r²SCAN+rVV10 gives Li₂CaSiS₄ (space group I4̄2m, #121) a total spin moment per formula unit of 0.00 μB. r²SCAN+rVV10 gives ZrNI (space group P21/m) a total spin moment per formula unit of 0.00 μB.